Calculated properties

r2SCAN+rVV10 with HSE06 band edges run on monoclinic La₄N₂Se₃ (C2/c), N-on-Se antisite, reduced coordinates (0, 0.4, 0.25), position 4e finished: luminescence band width at 300 K for capture of an electron by the defect with charge 0 = 0.46 eV
r2SCAN with HSE06 band edges run on GaAl3N4 (Pm), Fe on Ga's site finished: photoluminescence linewidth at 300 K for recombination of a valence-band hole with the defect in charge state -1 = 0.53 eV
r2SCAN with HSE06 band edges run on orthorhombic MgSiN₂, N self-interstitial (remark: further charges may be stable) finished: luminescence band width at 300 K for capture of an electron by the defect with charge 0 = 0.74 eV
r2SCAN with HSE06 band edges run on HfGe2O6 (C2/c), Ge on Hf's site finished: photoluminescence linewidth at 300 K for recombination of a valence-band hole with the defect in charge state -2 = 0.72 eV
r2SCAN with HSE06 band edges run on rutile TiO2 (P42/mnm), Pd on Ti's site (remark: further charges may be stable) finished: photoluminescence linewidth at 300 K for recombination of a valence-band hole with the defect in charge state -1 = 0.61 eV
DFT-HSE06 run on AlN, Ru on the Al site finished: luminescence band width at 300 K for capture of an electron by the defect with charge +1 = 0.64 eV
r2SCAN with HSE06 band edges run on orthorhombic Al₄CO₄ (Cmc2₁), Al vacancy, Wyck. 8b, frac. coords. 0.23 0.34 0.79 (remark: further charges may be stable) finished: photoluminescence linewidth at 300 K for recombination of a valence-band hole with the defect in charge state 0 = 0.84 eV
r2SCAN+rVV10 with HSE06 band edges run on Li2Ba2SbAs (P-6m2), Sb vacancy (remark: further charges may be stable) finished: luminescence band width at 300 K for capture of an electron by the defect with charge +2 = 0.31 eV
r2SCAN with HSE06 band edges run on α-Mg₃N₂, N vacancy, 8a position with (x, y, z) = (0, 0, 0) finished: luminescence band width at 300 K for capture of an electron by the defect with charge +2 = 0.46 eV
r2SCAN with HSE06 band edges run on orthorhombic Mg₂SiSe₄ (Pnma), N on the Se site, 4c lattice site at (0.07, 0.25, 0.74) in reduced coordinates (remark: further charges may be stable) finished: luminescence band width at 300 K for capture of an electron by the defect with charge 0 = 0.43 eV
r2SCAN with HSE06 band edges run on scheelite-type ScVO₄ (I4₁/a), Si on the vanadium site finished: luminescence band width at 300 K for capture of an electron by the defect with charge 0 = 0.65 eV
r2SCAN with HSE06 band edges run on LiCuCO3 (P21/c), N on O's site, site 4e at 0.14 -0.0 0.32 (remark: further charges may be stable) finished: luminescence band width at 300 K for capture of an electron by the defect with charge 0 = 0.56 eV
r2SCAN with HSE06 band edges run on Ba2CaTeO6 (Fm-3m), Sb on Te's site finished: luminescence band width at 300 K for capture of an electron by the defect with charge 0 = 0.69 eV
r2SCAN+rVV10 with HSE06 band edges run on monoclinic BiCuO₂ (P2₁/m), Cl on the O site, reduced coordinates (0.8, 0.25, 0.92), position 2e finished: photoluminescence linewidth at 300 K for recombination of a valence-band hole with the defect in charge state -1 = 0.39 eV
r2SCAN with HSE06 band edges run on defect spinel Zn₂Ti₃O₈, Ti-on-Zn antisite (remark: further charges may be stable) finished: photoluminescence linewidth at 300 K for recombination of a valence-band hole with the defect in charge state +1 = 0.60 eV
r2SCAN with HSE06 band edges run on ferroelectric LiNbO3 (R3c), Co on Nb's site (remark: further charges may be stable) finished: luminescence band width at 300 K for capture of an electron by the defect with charge -1 = 0.62 eV
r2SCAN with HSE06 band edges run on monoclinic Bi₂Ti₂O₇ (C2/m), N on the O site, Wyckoff position 4i (0.39, 0, 0.77) (remark: further charges may be stable) finished: luminescence band width at 300 K for capture of an electron by the defect with charge 0 = 0.59 eV
r2SCAN with HSE06 band edges run on tetragonal AgMg₂GaS₄ (I4̄2m), Ga vacancy (remark: further charges may be stable) finished: luminescence band width at 300 K for capture of an electron by the defect with charge 0 = 0.29 eV
r2SCAN with HSE06 band edges run on Ca3Al2Si3O12 (Ia-3d), Ca vacancy (remark: further charges may be stable) finished: luminescence band width at 300 K for capture of an electron by the defect with charge -1 = 0.79 eV
r2SCAN with HSE06 band edges run on Zn2SnO4 (Cmmm), interstitial O (remark: further charges may be stable) finished: photoluminescence linewidth at 300 K for recombination of a valence-band hole with the defect in charge state -2 = 0.52 eV
r2SCAN+rVV10 with HSE06 band edges run on rhombohedral RbDyS₂ (R3̄m), Mg on the Dy site finished: luminescence band width at 300 K for capture of an electron by the defect with charge 0 = 0.50 eV
r2SCAN with HSE06 band edges run on IrP2 (P21/c), O on P's site, site 4e at 0.34 0.62 0.13 (remark: further charges may be stable) finished: photoluminescence linewidth at 300 K for recombination of a valence-band hole with the defect in charge state 0 = 0.21 eV
r2SCAN with HSE06 band edges run on tetragonal La₂O₂Te (I4/mmm), Te self-interstitial finished: luminescence band width at 300 K for capture of an electron by the defect with charge +1 = 0.32 eV
r2SCAN with HSE06 band edges run on monoclinic SrV₂O₆ (C2/m), Cl on the O site, Wyckoff position 4i (0.32, 0, 0.85) (remark: further charges may be stable; The perfect crystal gains by a distortion that a defect or a carrier set off in another calculation, so it is probably unstable at 0 K, and these numbers are for the undistorted form) finished: photoluminescence linewidth at 300 K for recombination of a valence-band hole with the defect in charge state 0 = 0.56 eV